Simulation summary

Ca2CuO2Cl2 (I4/mmm, no. 139); r²SCAN; density 3.63 g cm⁻³; E_hull (compound itself excluded from the hull) 0 meV/atom; atomisation energy per atom 4.67 eV atom⁻¹
ZrSnO3 (R-3); r2SCAN+rVV10; density 4.96 g cm⁻³; E_hull (compound itself excluded from the hull) 161 meV/atom; atomisation energy per atom 6.27 eV atom⁻¹
Cs3OBr (P63/mmc, no. 194); r2SCAN+rVV10; density 4.57 g cm⁻³; E_hull (compound itself excluded from the hull) -33 meV/atom; atomisation energy per atom 2.91 eV atom⁻¹
CrTi2F9 (C2); r2SCAN+U; density 2.98 g cm⁻³
Mn3(PO4)2 (P21/c, no. 14); r2SCAN+U; density 3.75 g cm⁻³; E_hull (compound itself excluded from the hull) -24 meV/atom; vs expt.: Mn3(PO4)2 (phase not stated): density = 3.798 g/cm³ (X-ray cell)
Sn3Ti3C4Ge2 (P3m1, no. 156), under an applied pressure of 1 GPa; r²SCAN; density 5.562 g cm⁻³; mean distance to the closest neighbouring atom 2.173 angstrom; mean distance between the Ti site and its first-shell neighbors 2.058 angstrom
TiNbTe4 (Cmcm, no. 63); r2SCAN+D4; density 6.52 g cm⁻³; E_hull (compound itself excluded from the hull) 38 meV/atom; D(EF) 0.40 per eV per atom
BaSr3 (P4/mmm, no. 123); r²SCAN; density 2.88 g cm⁻³
La2AuGe3 (Imm2, no. 44); r²SCAN; density 8.02 g cm⁻³
ScSiS3 (P-31m); r2SCAN+rVV10; density 2.63 g cm⁻³; E_hull (compound itself excluded from the hull) 46 meV/atom; atomisation energy per atom 5.05 eV atom⁻¹
VNiAu (I4mm, no. 107); r²SCAN (remark: elastically unstable); density 12.3 g cm⁻³
Cu2Al (Cmmm, no. 65); r²SCAN; density 6.900 g cm⁻³; mean distance to the closest neighbouring atom 2.528 angstrom; a-axis lattice constant 3.820 angstrom; lattice constant b 11.50 angstrom; length of lattice vector c 3.376 angstrom; average distance from the Cu site to its 12 nearest neighbors 2.601 angstrom
glassy Si29.4Zr8.6Al2.9O16.5N42.6; r2SCAN+rVV10 (remark: a learned potential made the glass); density 3.58 g cm⁻³
Zr8N5 (P-4m2, no. 115); PBEsol; density 7.00 g cm⁻³; E_hull (compound itself excluded from the hull) 29 meV/atom; D(EF) 0.46 per eV per atom
Al4SiC4 (Pnma, no. 62), without spin polarization; r²SCAN; density 3.04 g cm⁻³; atomisation energy per atom 5.70 eV atom⁻¹; vs expt.: Al4SiC4 (hexagonal, P63mc): density = 3.03 g/cm³
K5Na2Mg7H8F13 (P-4m2); r²SCAN; density 2.56 g cm⁻³; E_hull (compound itself excluded from the hull) 29 meV/atom; atomisation energy per atom 3.69 eV atom⁻¹
BaY2NiO5 (Immm); r2SCAN+U; density 6.11 g cm⁻³; E_hull (compound itself excluded from the hull) 9 meV/atom
glassy aluminum sodium silicon oxide (Al0.43Na0.29Si0.28O1.35); r2SCAN+rVV10 (remark: a learned potential made the glass); density 2.53 g cm⁻³
AgBi2Te4 (P1, no. 1); r2SCAN+rVV10; density 7.77 g cm⁻³; E_hull (compound itself excluded from the hull) 14 meV/atom; atomisation energy per atom 2.81 eV atom⁻¹; D(EF) 0.11 per eV per atom
Ga2TaO5 (P-3m1, no. 164); r²SCAN; density 7.20 g cm⁻³; E_hull (compound itself excluded from the hull) 342 meV/atom; atomisation energy per atom 5.60 eV atom⁻¹; D(EF) 0.25 per eV per atom
MnV5O12 (Amm2, no. 38); r2SCANh; density 4.80 g cm⁻³; E_hull (compound itself excluded from the hull) 28 meV/atom
Tm6Ta5C11 (C2/m); r²SCAN; density 12.00 g cm⁻³; E_hull (compound itself excluded from the hull) 30 meV/atom; D(EF) 0.18 per eV per atom
glassy tantalum magnesium aluminum oxide (Ta0.74Mg0.19Al0.07O2.145); r2SCAN+rVV10 (remark: a learned potential made the glass); density 7.09 g cm⁻³
Al3B2 (R-3m, no. 166); r²SCAN; density 2.89 g cm⁻³; E_hull (compound itself excluded from the hull) 57 meV/atom; atomisation energy per atom 4.61 eV atom⁻¹; D(EF) 0.26 per eV per atom
Sr3TiO5 (Pmmn, no. 59), without spin polarization; r2SCAN+rVV10; density 4.97 g cm⁻³; atomisation energy per atom 6.03 eV atom⁻¹
half-Heusler LiInGe (F-43m, no. 216); r²SCAN; density 5.12 g cm⁻³; E_hull (compound itself excluded from the hull) -74 meV/atom; atomisation energy per atom 2.95 eV atom⁻¹; D(EF) 0.00 per eV per atom
γ-Nb4N3; r²SCAN; density 8.25 g cm⁻³; E_hull (compound itself excluded from the hull) 79 meV/atom; atomisation energy per atom 6.85 eV atom⁻¹; D(EF) 0.35 per eV per atom; vs expt.: NbN0.75 (alloy, γ, I4/mmm): density = 8.32 g/cm³ (pycnometric)
amorphous Ge18Se65.6S16.4; a learned potential; density 3.658 g cm⁻³; number density 31.405 atoms/nm³; average coordination 2.362
CaSc22TcSe24S24 (P1, no. 1); r²SCAN; density 4.03 g cm⁻³; atomisation energy per atom 4.80 eV atom⁻¹
K3Na3Ba2Sr4Ir18Ge18 (Cmm2, no. 35); r²SCAN; density 9.27 g cm⁻³; E_hull (compound itself excluded from the hull) 22 meV/atom; atomisation energy per atom 5.06 eV atom⁻¹; D(EF) 0.24 per eV per atom
zinc blende BeO; r2SCAN+rVV10; density 3.05 g cm⁻³; E_hull (compound itself excluded from the hull) 7 meV/atom; atomisation energy per atom 6.38 eV atom⁻¹; vs expt.: BeO (P63mc): density = 3 g/cm³ (fiber), cohesive energy = 1183.1 kJ/mol (298.15 K, enthalpy of atomisation at 298 K)
glassy boron lanthanum zirconium oxide (B0.6La0.22Zr0.18O1.59); r2SCAN+rVV10 (remark: a learned potential made the glass); density 4.134 g cm⁻³; E-modulus 75.207 GPa; mean cationic coordination number ⟨CN⟩ 4.769; mean bond length ⟨d⟩ 1.986 angstrom; formation energy E_f -3.092 eV atom⁻¹